O_i in 2H-silver aluminum oxide was studied in r2SCAN with HSE06 band edges, where its relaxation energy (electron capture at charge +1) equals 0.37 eV, its mean phonon energy (electron capture at charge +1) equals 68 meV and its lower bound on the Huang Rhys factor (electron capture at charge +1) equals 5.4.